First-principles data

[r²SCAN] Ti2TaCo3 intermetallic (P4/mmm): spontaneous magnetization = 0.53 T, Fermi-level spin polarization = 70 %
[optB88-vdW] aluminum lanthanum indium silicide (Al2LaInSi) (I4mm): average DOS within approximately ±0.2 eV of the Fermi level = 0.455 states/eV per atom
[r2SCAN+U] perovskite RbUO3: average Bader volume of Rb = 22.2 Å³, average Bader volume of U = 15.3 Å³, average Bader volume of O = 14.7 Å³
[r2SCAN+rVV10] BiAuSeS (R3m): ∂Eg/∂p = 109 meV/GPa, calculated volume deformation potential of the band gap aV = -4.29 eV, calculated dE_g^dir/d ln V = -3.56 eV, bulk modulus = 39.5 GPa
[r²SCAN] Sc3Mg2Pd3 intermetallic (Immm): width of the hyperbolic frequency range = 0.00 eV, average interband contribution to Im(ε) in the 800–2500 nm range = 34
[r²SCAN] Sr5MnFe4O10 (Fmmm): paramagnetic Curie temperature θp = -331 K
[r2SCAN+rVV10] potassium platinum selenide (K2PtSe2) (Immm): hole eff. mass (a direction) = 0.92 m₀, b-axis hole mass mh,b = 1.7 m₀, effective mass of holes in the c direction = 26 m₀
[r²SCAN] Ti2V2GaAlC2 (P-6m2): G = 123 GPa, elastic modulus (E) = 297 GPa
[r2SCAN+rVV10 with HSE06 band edges] I4mm BaSrTi2O6(110) [perovskite (100)]/I4/mmm K2MgH4(001) heterojunction: valence band discontinuity ΔEv (positive if higher in BaSrTi2O6) = -0.93 eV, conduction band discontinuity ΔEc (positive if higher in BaSrTi2O6) = -2.23 eV
[r2SCANh] YbAl2 intermetallic (Fd-3m): formation enthalpy = -0.46 eV per atom
[LDA] Ga3AlBN5 (R3m): direction-averaged hole mass mh (harmonic mean) = 0.575 m₀
[LDA] rock-salt TiN (Fm-3m): average DOS within approximately ±0.2 eV of the Fermi level = 0.416 states/eV per atom, ⟨vF⟩ = 7.093 10⁵ m/s
[r²SCAN] ScNiIn intermetallic (P-62m): partial DOS of Sc 3d states at EF per eV and Sc atom = 1.03, partial DOS of Ni 3d states at EF per eV and Ni atom = 0.49, partial DOS of In 5s states at EF per eV and In atom = 0.026, partial DOS of In 5p states at EF per eV and In atom = 0.69
[r²SCAN] Sc2Mg2Ag intermetallic (I4/mmm): magnitude of the Mg quadrupole coupling constant = 0.532 MHz, highest Mg NQR frequency = 0.160 MHz, zz component of the Ag electric-field-gradient tensor in its principal axis system = 1.42 ×10²¹ V/m², asymmetry parameter of the electric field gradient at Ag = 0.00
[r2SCAN+rVV10] Ba6SeS5 (C2/m): rms vibrational amplitude of Ba in the a direction at 298 K = 0.101 Å, rms vibrational amplitude of Ba in the b direction at 298 K = 0.101 Å, Ba c-axis RMS displacement at 298 K = 0.101 Å, rms vibrational amplitude of Se in the a direction at 298 K = 0.104 Å, rms vibrational amplitude of Se in the b direction at 298 K = 0.104 Å, Se c-axis RMS displacement at 298 K = 0.104 Å
[HSE06] diamond cubic Si (Fd-3m), Zn at a substitutional site next to an interstitial C atom (remark: Zn_Si–C_i(+1) can rearrange into a lower defect; Zn_Si–C_i(+1) has rearranged away from the named sites; the host may rearrange around Zn_Si–C_i(+1); Zn_Si–C_i(0) can rearrange into a lower defect; Zn_Si–C_i(0) has rearranged away from the named sites; the host may rearrange around Zn_Si–C_i(0); Zn_Si–C_i can rearrange into a lower defect): (+1/0) CTL above the VBM = 0.35 eV, (+1/0) CTL below the CBM = 0.80 eV